With r²SCAN+U shifted to the HSE06 gap, we obtain for Ba2LaCrO6 in C2/m an index of refraction for b-polarized light (589 nm) of 2.56, a refractive index at 589 nm for light polarized at 26° to a of 2.64 and an index of refraction at 589 nm for light polarized 61° from the c-axis of 2.71.
With r2SCAN meta-GGA, we obtain for orthorhombic Au$_{3}$Mg in Cmcm a bulk modulus K of 127 GPa.
With SevenNet-l3i5 (machine-learned potential), we obtain for a Si dopant on a Ga site (next to 2 As, 1 P and 1 Sb) in monoclinic Ga$_{6}$PAs$_{3}$Sb$_{2}$ in C2 (site fraction 1/24) an energy of substitution of 0.77 eV.
Calculations on Im-3m Nb(110) on R-3m RbNdS2(10-14) with r²SCAN+rVV10 (remark: this method failed a lab check: work of separation) yield a work of interfacial separation of 1.25 J m-2.
Calculations on rhombohedral NbMnBa$_{2}$S$_{6}$ in R-3m with r2SCAN meta-GGA yield a max. atomic-sphere spin moment m$_{s}$ of 3.61 μB.
Calculations on orthorhombic Ni$_{4}$Y$_{3}$P$_{4}$ in Immm with r2SCAN meta-GGA yield a DOS(E$_{F}$) of 0.39 per eV per atom.
With r²SCAN+rVV10, we obtain for orthorhombic C$_{4}$H$_{4}$CdN$_{10}$ in Pbcn (temp. 300 K) a κ$_{L}$ ∥ a (within one 100 nm grain) of 1.4 W/mK and an intragranular κ$_{lat}$ along the c axis (grain size 100 nm) of 2.0 W/mK.
Calculations on orthorhombic InPdCa in Pnma with r2SCAN meta-GGA yield a single-axis rms displacement u$_{rms}$ (Ca, 0 K) of 0.055 Å, a single-axis rms displacement u$_{rms}$ (Pd, 0 K) of 0.043 Å and a single-axis rms displacement u$_{rms}$ (In, 0 K) of 0.040 Å.
With r2SCAN meta-GGA, we obtain for Er2Te4SO14 in P-1 (remark: 4f levels left out) an energy above the ground-state hull of 0.0 meV atom⁻¹, a density of 6.14 g/cm³ and a SOC-corrected formation energy of -1.921 eV atom⁻¹.
With r2SCAN meta-GGA, we obtain for SrPd3P in Cm a volume per atom of 18.9 Å³ per atom.
Calculations on hexagonal La$_{2}$RbC$_{6}$O$_{6}$N$_{6}$Cl in P6$_{3}$/m with r2SCAN meta-GGA yield an energy above the ground-state hull of 11 meV atom⁻¹, a cohesive energy (E$_{coh}$) of 6.02 eV atom⁻¹ and a density of 3.69 g/cm³.
With r²SCAN+rVV10, we obtain for orthorhombic SnMgBa$_{2}$S$_{5}$ in Cmc2$_{1}$ an energy separation ΔE to the next valence band of 0.00 eV.